First-principles data

[r2SCAN+rVV10] Cu₅YS₄ [Cc]: density ρ = 5.32 g/cm3, decomposition energy (negative if stable) = 19 meV per atom, cohesive energy (E_coh) = 4.50 eV per atom
[r2SCAN+rVV10] ZrGaBiO₅ [P1̄]: density ρ = 7.28 g/cm3, decomposition energy (negative if stable) = 16 meV per atom, cohesive energy (E_coh) = 5.73 eV per atom
[r2SCAN] GaMn₆CaGe₅ [P6̄m2]: density ρ = 6.52 g/cm3
[r2SCAN+D4] orthorhombic BiSbSe3 [Pnma]: density ρ = 6.66 g/cm3, decomposition energy (negative if stable) = 6 meV per atom
[r2SCAN+rVV10] non-crystalline As₂₃Te₄₁Se₃₆ (remark: a learned potential made the glass): density ρ = 5.04 g/cm3
[r2SCAN] YS₂ [Immm]: density ρ = 3.73 g/cm3, decomposition energy (negative if stable) = 30 meV per atom, cohesive energy (E_coh) = 5.31 eV per atom [experimental value: YS2 (phase not stated): density = 4.35 g/cm³ (x-ray)]
[r2SCAN+rVV10] non-crystalline 80HfO₂–8.1Y₂O₃–11.9SiO₂ (mol%) (remark: a learned potential made the glass): density ρ = 8.08 g/cm3
[r2SCAN] Ti₃Hf₂N₄ [P3̄m1]: density ρ = 8.96 g/cm3, decomposition energy (negative if stable) = 65 meV per atom, cohesive energy (E_coh) = 6.84 eV per atom, density of states at the Fermi energy = 0.37 per eV per atom
[r2SCAN] PtRh₃Co₁₂ [Im3̄m]: density ρ = 10.50 g/cm3, decomposition energy (negative if stable) = 23 meV per atom, cohesive energy (E_coh) = 4.94 eV per atom, density of states at the Fermi energy = 0.75 per eV per atom
[r2SCAN+rVV10] IrTa₉Sb₂ [P4̄m2]: density ρ = 16.12 g/cm3, decomposition energy (negative if stable) = 40 meV per atom, cohesive energy (E_coh) = 7.62 eV per atom, density of states at the Fermi energy = 0.63 per eV per atom
[r2SCAN] CsAsF₆ [R3̄m]: density ρ = 3.76 g/cm3, decomposition energy (negative if stable) = 5 meV per atom, cohesive energy (E_coh) = 3.76 eV per atom
[r2SCAN+rVV10] non-crystalline 56.7SiO₂–29.9MgO–7K₂O–6.4ZnO (mol%) (remark: a learned potential made the glass): density ρ = 2.631 g/cm3, Young's modulus E = 64.483 GPa, mean coordination of the cations = 4.635, bond length averaged over all bonds = 2.043 Å, ΔE_form = -2.857 eV per atom
[r2SCAN] Bi₄Sr₂BaKO₁₂ [P1]: density ρ = 7.35 g/cm3, decomposition energy (negative if stable) = 16 meV per atom, cohesive energy (E_coh) = 4.30 eV per atom, density of states at the Fermi energy = 0.14 per eV per atom
[r2SCAN] Ga₃BaSbO₅ [P1̄]: density ρ = 5.77 g/cm3, decomposition energy (negative if stable) = 85 meV per atom, cohesive energy (E_coh) = 4.73 eV per atom, density of states at the Fermi energy = 0.03 per eV per atom
[r2SCAN] AlB2-type MgB2 [P6/mmm]: density ρ = 2.66 g/cm3, decomposition energy (negative if stable) = -29 meV per atom, cohesive energy (E_coh) = 4.88 eV per atom, density of states at the Fermi energy = 0.22 per eV per atom [experimental value: density = 2.63 g/cm³ (hexagonal, theoretical density), cohesive energy = 323.3 kcal/mol (derived from the formation enthalpy)]
[r2SCAN] TaCu₂O₃ [P2/c]: density ρ = 7.40 g/cm3, cohesive energy (E_coh) = 5.86 eV per atom, density of states at the Fermi energy = 0.082 per eV per atom
[PBE0] TcSn₁₆Zr₇O₄₇F [Cm]: density ρ = 6.46 g/cm3, decomposition energy (negative if stable) = 122 meV per atom
[r2SCAN] Li4P2O7 [P-1]: density ρ = 2.37 g/cm3, decomposition energy (negative if stable) = -4 meV per atom, cohesive energy (E_coh) = 5.08 eV per atom
[r2SCAN+rVV10] Sm2PbTe [I41/amd]: density ρ = 8.42 g/cm3, decomposition energy (negative if stable) = -21 meV per atom, density of states at the Fermi energy = 0.17 per eV per atom
[r2SCAN] Nb2FeCo3 [P63/mmc]: density ρ = 8.82 g/cm3, decomposition energy (negative if stable) = 86 meV per atom, cohesive energy (E_coh) = 5.36 eV per atom, density of states at the Fermi energy = 1.11 per eV per atom
[r2SCAN+U] rhodochrosite (MnCO₃): density ρ = 3.69 g/cm3, decomposition energy (negative if stable) = -161 meV per atom [experimental value: density = 3.7 g/cm³ (hexagonal, 298 K)]
[r2SCAN+rVV10] non-crystalline As₃₀Se₅₀Te₂₀ (remark: a learned potential made the glass): density ρ = 4.723 g/cm3, Young's modulus E = 16.1 GPa, mean number of nearest neighbours = 2.34, bond length averaged over all bonds = 2.496 Å, ΔE_form = 0.00759 eV per atom
[r2SCAN+rVV10] non-crystalline As₂₆Ge₁₄S₆₀ (remark: a learned potential made the glass): density ρ = 2.97 g/cm3
[HSE06] AuRb₄HCl₂ [P2/m]: density ρ = 3.392 g/cm3, mean nearest-neighbour distance = 3.306 Å, cell length a = 8.195 Å, unit cell dimension b = 4.708 Å, cell length c = 8.207 Å, conventional unit-cell parameter β = 109.2 deg
[PBEsol] Y₂Ge [P6̄2m]: density ρ = 5.62 g/cm3, decomposition energy (negative if stable) = 85 meV per atom, density of states at the Fermi energy = 1.07 per eV per atom
[r2SCAN+rVV10] AuZn₂SbO₆ [Cccm]: density ρ = 7.76 g/cm3, decomposition energy (negative if stable) = 61 meV per atom, cohesive energy (E_coh) = 3.96 eV per atom
[a learned potential] non-crystalline Si₀.₄₈Y₀.₃₁La₀.₁₃Ti₀.₀₈O₁.₀₄₃N₀.₄₉₁: density ρ = 4.218 g/cm3, atomic density (N) = 74.427 atoms/nm³, average cation CN = 5.330
[r2SCAN] Hf₃C₂N [P3̄m1]: density ρ = 13.00 g/cm3, decomposition energy (negative if stable) = 7 meV per atom, cohesive energy (E_coh) = 7.99 eV per atom, density of states at the Fermi energy = 0.15 per eV per atom
[r2SCAN] IrCo₂Mn [P4/nmm]: density ρ = 12.30 g/cm3, decomposition energy (negative if stable) = 33 meV per atom, cohesive energy (E_coh) = 5.15 eV per atom, density of states at the Fermi energy = 0.75 per eV per atom
[HSE06] Sn₂AcKSe₄ [I4/mmm]: density ρ = 5.637 g/cm3, mean nearest-neighbour distance = 3.089 Å, cell length a = 6.216 Å, cell length c = 12.50 Å, average distance from Sn to its 6 nearest neighbors = 3.114 Å
[r2SCAN+U] orthorhombic WO2 [Pnma]: density ρ = 10.94 g/cm3 [experimental value: WO2 (P21/c): density = 11.05 g/cm³]
[r2SCAN] HfRhCa₂O₆ [P2₁/c]: density ρ = 6.34 g/cm3